| compound | space group | functional | remark | result |
|---|---|---|---|---|
| Ba24Ge7O40Ta | #119 | r²SCAN | the magnetic order is undecided | net moment 1.00 μB/formula unit |
| MgN2Zr | #141 | rev-vdW-DF2 | - | net moment per formula unit 0.00 μB |
| Cd2OF2 | Cc | rev-vdW-DF2 | - | net magnetic moment 0.00 μB per formula unit |
| Fe2Bi2O7 | C2/m | r²SCAN | another spin order may be lower | total magnetic moment per formula unit 8.00 μB |
| F2KMg2NaO10Si4 | #12 | r²SCAN | - | magnetic moment 0.00 μB/formula unit |
| F7GaPd | #2 | r2SCAN+rVV10 | - | total magnetic moment 0.00 μB per formula unit |
| yttrium(III) telluride | #164 | r2SCAN+rVV10 | - | magnetic moment per formula unit 0.00 μB |
| IrTi8W2 | #12 | PBEsol | - | total spin moment per formula unit 0.00 μB |
| NbPt3Ti2 | #74 | PBEsol | - | magnetic moment 0.25 μB per formula unit |
| Y2CoNi4Ge3 | P-4m2 | PBEsol+SOC | doubtful; another spin order may be lower | net moment per formula unit 2.15 μB |
| AgCuCdSiSe4 | I-4 | HSE06+D3 | - | net moment 0.00 μB/formula unit |
| CsMgSiTe3 | #162 | r2SCAN+rVV10 | - | net magnetic moment 0.00 μB/formula unit |